Simulation summary

Within r²SCAN+rVV10, monoclinic In6SnBi2 (space group C2/m) is found to have a unit cell volume of 508.5 Å³ and a number of atoms in the cell of 18.